Calculated properties

According to r²SCAN+rVV10, R-3c LaAlO<sub>3</sub>(11-20) with a F-43m CdSe(110) overlayer has a work of separation per unit area of 0.744 J/m^2, a minimum distance across the interface d<sub>min</sub> of 2.22 Å and an interface dipole potential step ΔV of 0.461 eV.
At the r²SCAN+rVV10 level, K2AgInCl6 (P21/c) shows an electric field gradient (EFG) V<sub>zz</sub> at indium nuclei of 0.93 ×10²¹ V/m², an EFG asymmetry (In) of 0.43, a modulus of the indium nuclear quadrupole coupling e²Qq/h of 17.3 MHz and a highest ν<sub>NQR</sub>(In) of 2.85 MHz.
According to r²SCAN+rVV10, cubic Rb<sub>2</sub>GeCl<sub>6</sub> (Fm-3m, No. 225) has a 4p-projected electron count per Rb site in the occupied bands of 6.0, a mean energy of the filled rubidium 4p states measured from the valence band edge of -8.46 eV, a 4s-projected electron count per Ge site in the occupied bands of 1.1, a mean energy of the filled germanium 4s states measured from the valence band edge of -9.14 eV, a 4p-projected electron count per Ge site in the occupied bands of 2.0 and a 3p-projected electron count per Cl site in the occupied bands of 5.5.
According to r2SCAN, triclinic KYP<sub>2</sub>S<sub>6</sub> (P-1, No. 2) has a second-order elastic constant C<sub>44</sub> of 23.2 GPa, a second-order elastic constant C<sub>55</sub> of 14.7 GPa, a second-order elastic constant C<sub>66</sub> of 14.0 GPa, a second-order elastic constant C<sub>14</sub> of -5.4 GPa, a second-order elastic constant C<sub>15</sub> of 2.9 GPa and a second-order elastic constant C<sub>16</sub> of 1.6 GPa.
According to r²SCAN+rVV10, tetragonal Y<sub>5</sub>Sb<sub>4</sub>S (100) (I4/m, No. 87) (outermost layer half a plane of YS, subsurface YSb) has an isotropic surface stress f (tensile positive) of 0.6 N/m.
At the HSE06 + spin-orbit coupling level, mobile electrons in hexagonal BaO (P6<sub>3</sub>/mmc, No. 194) shows a maximum power factor per unit relaxation time (PF/τ) for Seebeck magnitudes ≥ 100 μV/K at room temperature of 2.8 ×10¹⁰ W/(m K² s), a maximum power factor per unit relaxation time (PF/τ) for Seebeck magnitudes ≥ 100 μV/K at 600 K of 21 ×10¹⁰ W/(m K² s) and a maximum power factor per unit relaxation time (PF/τ) for Seebeck magnitudes ≥ 100 μV/K at 900 K of 47 ×10¹⁰ W/(m K² s).
At the r2SCAN level, chalcopyrite AgFeSe<sub>2</sub> (I-42d, No. 122) shows a volume of 24.0 Å3/atom.
At the rev-vdW-DF2 level, tetragonal Hf<sub>2</sub>CrIn (P4/mmm, No. 123) (ε_[100] = +2.4%, uniaxial) shows a volume of 18.9 Å3/atom.
At the r2SCAN level, CaMgSn (Pnma) shows an incompressibility of 44 GPa.
At the r2SCAN level, cubic Ba<sub>2</sub>LaAsO<sub>6</sub> (Fm-3m, No. 225) shows a convex hull distance ΔE<sub>hull</sub> of 78 meV per atom, a cohesive energy per atom of 5.56 eV per atom and a density ρ of 6.52 g/cc.
At the vdW-DF3-opt2 level, trigonal Sc<sub>3</sub>Te<sub>2</sub>Se (P-3m1, No. 164) (ε_[0001] = -4.5%, uniaxial) shows a lowest zone-centre optic mode frequency (negative when imaginary) of 103.6 cm^-1.
According to r2SCAN, Ag4BeF6 (Cc) has an electric field gradient (EFG) V<sub>zz</sub> at beryllium nuclei of 0.06 ×10²¹ V/m², an EFG asymmetry (Be) of 0.76, a modulus of the beryllium nuclear quadrupole coupling e²Qq/h of 0.077 MHz and a highest ν<sub>NQR</sub>(Be) of 0.042 MHz.
According to PBEsol+DMFT, trigonal TiMnCrO<sub>6</sub> (P312, No. 149) (remark: not the ground state) has a largest long-lived d-shell local moment in the paramagnetic state of 2.859 μB and a max. instantaneous d moment of 3.077 μB.
At the r²SCAN+U level, thortveitite-type Mn<sub>2</sub>As<sub>2</sub>O<sub>7</sub> shows a B/G ratio of 2.60, a longitudinal acoustic velocity of 6.19 km/s, a S-wave velocity V<sub>S</sub> of 3.12 km/s, an average elastic wave velocity v<sub>m</sub> of 3.50 km/s, a Debye temp. of 446 K and a κ<sub>min</sub> of 1.3 W/(m·K).
At the PET-OMat-S (machine-learned potential) level, orthorhombic Mg<sub>4</sub>NiRhPt<sub>2</sub>Sb<sub>4</sub> (I222, No. 23) shows a ΔE<sub>f</sub> of -0.46 eV per atom.
At the r2SCAN level, orthorhombic MnCuSb<sub>2</sub> (Amm2, No. 38) shows a volume of 19.5 Å3/atom.